formula; space group; theory; remark; result
Hf5ScN4; C2/m, monoclinic; PBEsol; -; total magnetic moment 0.00 μB per formula unit
CuAuWTe4; I222; r2SCAN; -; net moment per formula unit 0.00 μB
pyrite FeS2; Pa-3, cubic; optB86b-vdW; -; total magnetic moment per formula unit 0.00 μB
HfSb2; I4/mcm; r2SCAN+rVV10; -; total spin moment 0.00 μB per formula unit
CdAg2SiTeS3; Cm, monoclinic; HSE06; -; magnetic moment per formula unit 0.00 μB
IrZr; Cmcm, orthorhombic; r2SCAN; -; net moment per formula unit 0.00 μB
PtMn3; Pm-3m; LDA; not the ground state; net magnetic moment per f.u. 1.06 μB
Ti24O49; Amm2, orthorhombic; r2SCAN; -; magnetic moment 0.00 μB per formula unit
BiTi11N11; P4/nmm; r2SCAN; -; total magnetic moment per formula unit 0.00 μB
Pd3Np; P6_3/mmc, hexagonal; r2SCAN+SOC; another spin order may be lower; net moment 3.22 μB/formula unit
W3TeO12; P1, triclinic; r2SCAN; -; net moment 0.00 μB/formula unit
Cr5RbSe8; P2/m, monoclinic; r2SCAN; the magnetic order is undecided; net magnetisation 15.00 μB per formula unit
AsTeI; P3m1; optB86b-vdW; -; total spin moment per formula unit 0.00 μB
ReVO6; Cm, monoclinic; r2SCAN+rVV10; -; net magnetic moment 0.00 μB/formula unit
Ni2Co; Immm, orthorhombic; r2SCAN; -; total magnetic moment 3.3 μB/formula unit
CdMnC2O6; R-3, rhombohedral; PBEsol; other calculations of this phase find no net moment; total spin moment per formula unit 5.0 μB
Cu3KS2; R-3m, rhombohedral; r2SCAN; -; total magnetic moment 0.00 μB per formula unit
ThB2; P6/mmm, hexagonal; r2SCAN; -; net magnetic moment 0.00 μB per formula unit
MnZrMg2N4; P2/m, monoclinic; AM05; another spin order may be lower; net moment 2.99 μB/formula unit
PdCdCs2Cl6; Fm-3m, cubic; r2SCAN+rVV10; -; net magnetic moment per f.u. 0.00 μB
Ni12CoFe3; P4/mmm, tetragonal; r2SCAN; another spin order may be lower; magnetic moment 19.96 μB/formula unit
Cd3Zr5; P6_3/mcm, hexagonal; PBE; -; total magnetic moment per formula unit 0.00 μB
CuSeO3; P-1, triclinic; r2SCAN+U; -; total spin moment 0.00 μB per formula unit
PbCa2SiN4; I-42m, tetragonal; r2SCAN; -; total magnetic moment 0.00 μB per formula unit